Boltzmann equation in the hybrid HSE06 gives PtSeO4 (space group C2/c) a relative coherence contribution to the lattice thermal conductivity at 300 K (BTE, HSE06) of 2.78 %, a ratio of maximum to minimum directional lattice thermal conductivity at 300 K from the Boltzmann transport equation with HSE06 of 1.59, a min. principal κL (300 K, BTE, HSE06) of 5.83 W m⁻¹ K⁻¹, a HSE06 average phonon linewidth-to-frequency ratio at 300 K of 1.8 % and a directionally averaged HSE06 κL at 300 K of 7.72 W m⁻¹ K⁻¹. r2SCAN gives rhombohedral lithium lutetium niobium oxide LiLu2NbO6 (space group R3) a unit cell dimension a of 5.444 angstrom, a unit cell dimension c of 14.77 angstrom, a ρ of 7.172 g/cm3 and an average nearest-neighbor distance of 2.005 angstrom. r2SCAN gives cubic Ca6Ge2O (space group Fm-3m) (keeping the Ca6Sn2O lattice) a lowest optical phonon frequency at Γ (imaginary shown as negative) of -74.99 1/cm. r2SCAN+rVV10 gives monoclinic Cu2CsBrCl2 (space group P21/m) a ΔE_hull of 12 meV atom⁻¹, a cohesive energy per atom of 3.32 eV/atom and a ρ of 4.46 g/cm3. HSE06 + spin-orbit coupling predicts that the GaPSb (43.75% Sb)–CdMgS (12.5% Cd) heterointerface on GaAs(110) has a valence band offset of GaP0.5625Sb0.4375 with respect to Cd0.125Mg0.875S of 2.740 eV, a computed band gap of GaP0.5625Sb0.4375 of 1.209 eV and a computed band gap of Cd0.125Mg0.875S of 4.055 eV. r2SCAN gives tetragonal strontium copper sulfide SrCu2S2 (space group I4/mmm) a VB1–VB2 splitting of 0.00 eV. r2SCAN+U+rVV10 predicts that Tl2Fe2Cl7 (space group Cm) has a C44 of 6.3 GPa, a C55 of 6.1 GPa, a C66 of 1.7 GPa, a C15 of 3.0 GPa, a C25 of 3.2 GPa and a C35 of 0.1 GPa. optB86b-vdW gives cubic cobalt copper nitride Co3CuN (space group Pm-3m) an electronic density of states near the Fermi level (within about 0.2 eV) of 1.342 states/eV per atom, a spin polarization near the Fermi level of -65.28 % and a maximum site-projected spin moment of 1.282 μB. r2SCAN+rVV10 with HSE06 band edges gives As on Si's site in SiSe2 (space group I-42d) (remark: further charges may be stable) a ZPL energy for electron capture by the 0 charge state of 1.70 eV, a Franck–Condon relaxation energy on electron trapping by the 0 charge state of 0.51 eV, a ⟨ħω⟩ (e⁻ capture, initial q = 0) of 26 meV, a lower-bound estimate of the Huang–Rhys parameter S for electron trapping in charge state 0 of 19.8, a classical NMP barrier (e⁻ capture, initial charge state 0) of 0.69 eV and a free-to-bound emission peak (radiative electron capture, initial q = 0) of 1.19 eV. r2SCAN predicts that Sr2SbF (space group P4/nmm) has a formation energy of -2.4 eV/atom. r2SCANh gives orthorhombic gallium aluminum telluride GaAlTe2 (space group Cmc21) a cell volume per atom of 33 Å^3/atom. r2SCAN+rVV10 shifted to the HSE06 gap gives Ba2BiInSe5 (space group Cmc21) a computed E_onset − Eg of 0.43 eV, a photon energy hν at the 10 per micron onset of direct absorption of 2.95 eV, an absorption coefficient at 589 nm from direct transitions of 0.18 per μm and a limiting efficiency of a 0.5-micrometre-thick solar cell based on the direct absorption spectrum of 14.5 %. PBEsol gives rhombohedral Ta-W-Mo compound Ta2W3Mo2 (space group R-3m) a B0 of 280 GPa. r2SCAN+rVV10 gives monoclinic InSbSe (space group Cm) a F_vib(50 K) of 21 meV atom⁻¹, a F_vib(100 K) of 14 meV atom⁻¹, a F_vib(200 K) of -14 meV atom⁻¹, a F_vib(298 K) of -54 meV atom⁻¹, a F_vib(600 K) of -219 meV atom⁻¹ and a F_vib(1000 K) of -498 meV atom⁻¹. r2SCAN+rVV10 gives trigonal francium lead bismuth chloride FrPbBiCl6 (space group P312) an average Bader charge of Fr of 0.91 e, an average Bader charge of Pb of 1.34 e, an average Bader charge of Bi of 1.77 e and an average Bader charge of Cl of -0.67 e. r2SCAN + spin-orbit coupling gives hexagonal cobalt sulfide CoS (space group P63/m) an orbital moment of Co for c-axis magnetisation of 0.064 μB and a local orbital moment on Co for spin quantisation along the a axis of 0.065 μB.